DFT results

[RPA, on RPBE's structures] Ni2GaGe3 in R3m, (0001) surface, sites: 2: adsorption energy of CO in the random phase approximation = -0.11 eV